Boltzmann equation in r2SCAN+U predicts that CaNi(CO₃)₂ [R-3] has a share of the lattice thermal conductivity that is tunnelling between modes at 300 K by the Boltzmann equation in r2SCAN+U of 5.08 % and a mean width of the phonons, as a share of their frequency, at 300 K by the Boltzmann equation in r2SCAN+U of 1.72 %.